crystal	space group	system	method	remark	result
BaC4O4	I4/mcm	at 300 K	r2SCAN	-	median free path (heat carriers) 37 nm; median speed (heat carriers) 2.4 km/s; median lifetime (heat carriers) 12 ps
ReTeSCl4	I-4, no. 82	-	HSE06	-	computed band gap 3.30 eV
SrBi2Te4	R-3m, no. 166	-	r²SCAN+rVV10	-	shear modulus 19 GPa; Young's modulus 46 GPa
NbNi3Al2	P4/mmm	-	r2SCAN	-	colour CIELAB (L*) 72; colour CIELAB (a*) -3; colour CIELAB (b*) -4; colour CIELAB (C*) 5
Zr2TiMo5N3	P4/mmm, no. 123	-	r2SCAN	-	volume 13.3 Å³/atom
Cs2La2OSe3	P3m1, no. 156	-	PBEsol	-	hole mass (harmonic mean over directions) 1.008 m_e
YFeC	P42/mmc	neutral Y vacancy, 24-atom cell, from the pure elements	HSE06	doubtful: it includes the strain energy of another functional's geometry	defect formation energy 6.30 eV
Sr8PdZn2	C2/m	-	r²SCAN+rVV10	-	mean Bader basin volume (Sr) 40.9 Å³; mean Bader basin volume (Pd) 53.1 Å³; mean Bader basin volume (Zn) 52.7 Å³
Ba4RhO6	R-3c, no. 167	(11-20) facet, terminated by 2 Ba, with 2 O beneath	r2SCAN	-	tensile surface stress averaged over directions 0.8 N/m
BaSr2Si3O9	P-1, no. 2	-	r2SCAN	-	rms displacement along one axis at 298 K (Ba) 0.108 Å; rms displacement along one axis at 298 K (Sr) 0.089 Å; rms displacement along one axis at 298 K (Si) 0.077 Å; rms displacement along one axis at 298 K (O) 0.098 Å
La4Ag2InGa	R-3m, no. 166	-	r2SCAN	-	bulk modulus 52 GPa
Y9InSi3S21	R3	-	r2SCAN	-	energy of formation -1.85 eV/atom
YNiBi	P63mc	-	r2SCAN	-	field gradient Vzz (Bi) 18.9 ×10²¹ V/m²; field gradient's asymmetry (Bi) 0.00; quadrupole coupling size (Bi) 192 MHz; highest NQR line (Bi) 32.1 MHz
AgIn4SbSe8	R3m, no. 160	-	r²SCAN+rVV10	-	nearest neighbours (Ag–Se) 2.59 Å; nearest neighbours (In–Se) 2.61 Å; nearest neighbours (Sb–Se) 2.75 Å
Mg2Rh5NiB2	P4/mbm, no. 127	neutral vacant Ni site (Vac_Ni), 40-atom host supercell	PBEsol+DMFT	-	largest lasting moment of a d shell in the paramagnet 0.801 μB; largest instantaneous moment of a d shell 1.181 μB
Ba6NiAg	P-31c, no. 163	-	r2SCAN	-	mean Bader basin volume (Ba) 52.2 Å³; mean Bader basin volume (Ni) 48.7 Å³; mean Bader basin volume (Ag) 55.5 Å³
Ba3Al2P4	C2/c, no. 15	-	r²SCAN+rVV10	-	vibrational free energy (50 K) 36 meV/atom; vibrational free energy (100 K) 31 meV/atom; vibrational free energy (200 K) 13 meV/atom; vibrational free energy (298 K) -17 meV/atom; vibrational free energy (600 K) -147 meV/atom; vibrational free energy (1000 K) -380 meV/atom
Y6Pt13Ga4	Im-3m, no. 229	(2 1 1) facet, terminated by half a layer of Ga, with Y beneath	r2SCAN	-	tensile surface stress averaged over directions 0.9 N/m
HoYSe2Br2	Pmm2, no. 25	-	r²SCAN+rVV10	-	energy of formation -2.17 eV/atom
NiPt2Zn4	R-3m, no. 166	-	r2SCAN	-	states at the Fermi level per eV per atom of its element (Ni 3d) 0.66; states at the Fermi level per eV per atom of its element (Pt 5d) 0.18; states at the Fermi level per eV per atom of its element (Zn 3d) 0.011
amorphous indium-silver-germanium-tellurium (12 at.% In, 5 at.% Ag, 17 at.% Ge and 66 at.% Te)	-	-	r²SCAN+rVV10	a learned potential made the glass; this method failed its lab check; its conductivities tend to be low	Allen-Feldman thermal conductivity (100 K) 0.132 W/(m K); Allen-Feldman thermal conductivity (150 K) 0.137 W/(m K); Allen-Feldman thermal conductivity (200 K) 0.139 W/(m K); Allen-Feldman thermal conductivity (250 K) 0.140 W/(m K); Allen-Feldman thermal conductivity (400 K) 0.141 W/(m K); Allen-Feldman thermal conductivity (500 K) 0.141 W/(m K)
EuLu2O4	Pnma	-	r2SCAN	-	field gradient Vzz (Eu) -5.05 ×10²¹ V/m²; field gradient's asymmetry (Eu) 0.79; quadrupole coupling size (Eu) 110 MHz; highest NQR line (Eu) 30.2 MHz
Sc5Te4	I4/m, no. 87	(2 1 0) facet	r2SCAN	-	work function 3.19 eV
CsTbS2	R-3m	at 300 K	r²SCAN+rVV10	-	lattice thermal conductivity within one 100 nm grain (a) 3.3 W/(m K); lattice thermal conductivity within one 100 nm grain (b) 3.3 W/(m K); lattice thermal conductivity within one 100 nm grain (c) 1.8 W/(m K)